DFT results

Crystal & Symmetry & Case & Method & 50% thermal conductivity accumulation frequency at 100 nm grain size [cm-1] & 90% thermal conductivity accumulation frequency at 100 nm grain size [cm-1] \\
\hline
double perovskite Sr2YOsO6 & - & 300 K & r²SCAN & 68 & 196 \\
Ca3Al2As4 & C2/c & 300 K & r²SCAN & 62 & 177 \\
CaMg2WN4 & Pmn21 & at 300 K & r²SCAN & 93 & 247 \\
Ba3TiSn2O9 & P-3m1 & 300 K & r²SCAN & 91 & 266 \\
BiCuO2 & P21/m & at 600 K & r²SCAN+rVV10 & 45 & 210 \\
EuHfS3 & Pnma & 600 K & r²SCAN & 53 & 137 \\
Ca6Bi2AsP & P21/c & 300 K & r²SCAN+rVV10 & 57 & 210 \\
perovskite potassium cobalt fluoride & - & 300 K & r²SCAN+U & 116 & 333 \\
TlCuAsO4 & C2/c & 600 K & r²SCAN & 61 & 398 \\
RhSbS3 & Pnma & at 600 K & r²SCAN & 83 & 176 \\
CuMnCr4Se8 & F-43m & at 600 K & r²SCAN & 53 & 113 \\
RbY2CuS4 & Cmcm & 600 K & r²SCAN & 53 & 125 \\
Cu2MgSiSe2S2 & Fmm2 & 600 K & r²SCAN & 46 & 145 \\
Y6UO12 & R-3 & 600 K & r²SCAN & 67 & 283 \\
Ba2In2O5 & Pmm2 & at 300 K & r²SCAN & 66 & 288 \\
CuAuAl2O4 & P-6m2 & 300 K & r²SCAN & 214 & 424 \\